DFT results

formula	symmetry	theory	distance to the convex hull [meV per atom]	cohesive energy [eV/atom]	mass per unit volume [g cm⁻³]
Rb2Cd(SeO3)2	R-3m	DFT-r2SCAN	0.0	3.65	4.73